Computed values

Task: estimate the r2SCAN+rVV10 result for Li2CdSiTe4 (I-42m).
Answer: magnetic moment 0.00 μ_B/atom

Q: What does DFT-r2SCAN give for hexagonal NiSe (P63/mmc)?
A: The magnetic moment is 0.00 μ_B/atom.

Task: estimate the DFT-PBEsol result for Ba5V5O14 (P-3m1).
Answer: magnetic moment 0.21 μ_B/atom

Task: estimate the r2SCAN+rVV10 result for HfLaSbO$_{5}$ (P$\bar{4}$, tetragonal).
Answer: magnetic moment 0.00 μ_B/atom

Task: estimate the DFT-r2SCAN result for CuNdTe$_{2}$ (P2$_{1}$/c, monoclinic) (remark: 4f moments left out).
Answer: magnetic moment 0.00 μ_B/atom

Task: estimate the DFT-r2SCAN result for Ni$_{5}$Cr$_{3}$ (Cmmm, orthorhombic).
Answer: magnetic moment 0.56 μ_B/atom

Task: estimate the vdW-DF-C09 result for VAu5Ag2 (I4/mmm).
Answer: magnetic moment 0.32 μ_B/atom

Q: What does DFT-r2SCAN give for PbCu$_{4}$As$_{3}$O$_{12}$ (P$\bar{1}$, triclinic)?
A: The magnetic moment is 0.10 μ_B/atom.

Q: What does r2SCAN+U give for AlFeMgO$_{4}$ (Imma, orthorhombic)?
A: The magnetic moment is 0.00 μ_B/atom.
Measurements on AlFeMgO4 (spinel, Fd-3m) find a saturation moment per atom of 0.043 μB.

Q: What does DFT-r2SCAN give for InHg$_{2}$AgS$_{4}$ (Pmn2$_{1}$, orthorhombic)?
A: The magnetic moment is 0.00 μ_B/atom.

Q: What does DFT-r2SCAN give for Ba$_{2}$PF (P4/nmm, tetragonal)?
A: The magnetic moment is 0.00 μ_B/atom.

Q: What does r2SCAN+U give for BiMn$_{2}$O$_{6}$P (Pnma, orthorhombic)?
A: The magnetic moment is 0.00 μ_B/atom.